DFT results

ScNbSn4 [I422, no. 97]
functional: MACE-MPA-0 (machine-learned potential)
volume of the unit cell: 284.6 Å³
number of formula units Z: 2